Calculated properties

- KCa2MnCl8 [P2/m]: r²SCAN+U+rVV10 E_above_hull 80 meV atom⁻¹, theoretical density 2.35 g/cm^3
- CuSb2Xe4F20 [I-4]: r²SCAN+U+rVV10 Cu 3d PDOS per atom integrated over occupied states 9.1, occupied Cu 3d band centre relative to the VBM -2.60 eV, Sb 5s PDOS per atom integrated over occupied states 0.6, occupied Sb 5s band centre relative to the VBM -7.36 eV, Sb 5p PDOS per atom integrated over occupied states 0.8, occupied Sb 5p band centre relative to the VBM -4.09 eV